First-principles data

Calculations on ZrTi2 in Cmcm, no. 63 with r²SCAN yield an imaginary part of the interband dielectric function at 0.5 eV of 50, an imaginary part of the interband dielectric function at 0.75 eV of 61, an imaginary part of the interband dielectric function at 1 eV of 51, an imaginary part of the interband dielectric function at 1.25 eV of 40, an imaginary part of the interband dielectric function at 1.5 eV of 31 and an imaginary part of the interband dielectric function at 2 eV of 27. With r²SCAN, we obtain for MgRhZn in Imma, no. 74 an imaginary part of the interband dielectric function at 0.5 eV of 47, an imaginary part of the interband dielectric function at 0.75 eV of 37, an imaginary part of the interband dielectric function at 1 eV of 27, an imaginary part of the interband dielectric function at 1.25 eV of 18, an imaginary part of the interband dielectric function at 1.5 eV of 16 and an imaginary part of the interband dielectric function at 2 eV of 12. With r²SCAN, we obtain for Y3Mg3CuAg2 in P-62m an imaginary part of the interband dielectric function at 3 eV of 7.0 and an imaginary part of the interband dielectric function at 5 eV of 5.5. With r²SCAN, we obtain for V4Mo3Rh in Pmmm an imaginary part of the interband dielectric function at 3 eV of 24 and an imaginary part of the interband dielectric function at 5 eV of 13. With r²SCAN, we obtain for IrPt4Cu3 in I4/mmm an imaginary part of the interband dielectric function at 3 eV of 13 and an imaginary part of the interband dielectric function at 5 eV of 4.8. Calculations on Zr2Ni2Cu2GaAl in P-4m2, no. 115 with r²SCAN yield an imaginary part of the interband dielectric function at 0.5 eV of 3.9, an imaginary part of the interband dielectric function at 0.75 eV of 49, an imaginary part of the interband dielectric function at 1 eV of 40, an imaginary part of the interband dielectric function at 1.25 eV of 29, an imaginary part of the interband dielectric function at 1.5 eV of 22 and an imaginary part of the interband dielectric function at 2 eV of 14. Calculations on Sr2PtZn4Ge3 in P-4m2, no. 115 with r²SCAN yield an imaginary part of the interband dielectric function at 3 eV of 15 and an imaginary part of the interband dielectric function at 5 eV of 7.0. With r2SCAN+rVV10, we obtain for PtIn6Bi2 in P-62m an imaginary part of the interband dielectric function at 0.5 eV of 104, an imaginary part of the interband dielectric function at 0.75 eV of 72, an imaginary part of the interband dielectric function at 1 eV of 66, an imaginary part of the interband dielectric function at 1.25 eV of 63, an imaginary part of the interband dielectric function at 1.5 eV of 47 and an imaginary part of the interband dielectric function at 2 eV of 30. With r²SCAN, we obtain for Ti4MnCo3 in P4/mmm, no. 123 an imaginary part of the interband dielectric function at 0.5 eV of 40, an imaginary part of the interband dielectric function at 0.75 eV of 21, an imaginary part of the interband dielectric function at 1 eV of 14, an imaginary part of the interband dielectric function at 1.25 eV of 17, an imaginary part of the interband dielectric function at 1.5 eV of 22 and an imaginary part of the interband dielectric function at 2 eV of 25. With r²SCAN, we obtain for Sc6Ir5In in Immm an imaginary part of the interband dielectric function at 0.5 eV of 120, an imaginary part of the interband dielectric function at 0.75 eV of 141, an imaginary part of the interband dielectric function at 1 eV of 63, an imaginary part of the interband dielectric function at 1.25 eV of 29, an imaginary part of the interband dielectric function at 1.5 eV of 19 and an imaginary part of the interband dielectric function at 2 eV of 9.6. Calculations on Zr6C3O2N in C2/m, no. 12 with r²SCAN yield an imaginary part of the interband dielectric function at 3 eV of 3.5 and an imaginary part of the interband dielectric function at 5 eV of 6.4. Calculations on PrRh2Ge2 in I4/mmm with r²SCAN yield an imaginary part of the interband dielectric function at 3 eV of 11 and an imaginary part of the interband dielectric function at 5 eV of 8.9. Calculations on CaRuRhGe2 in I-4m2, no. 119 with r²SCAN yield an imaginary part of the interband dielectric function at 3 eV of 9.9 and an imaginary part of the interband dielectric function at 5 eV of 7.1. With r²SCAN, we obtain for V2Rh3In in P4/mmm, no. 123 an imaginary part of the interband dielectric function at 3 eV of 22 and an imaginary part of the interband dielectric function at 5 eV of 9.1. With r²SCAN, we obtain for TiCrCo in Imma, no. 74 an imaginary part of the interband dielectric function at 3 eV of 23 and an imaginary part of the interband dielectric function at 5 eV of 9.8. With r²SCAN, we obtain for Ca2Ni2Al3 in C2/m an imaginary part of the interband dielectric function at 3 eV of 10 and an imaginary part of the interband dielectric function at 5 eV of 5.6.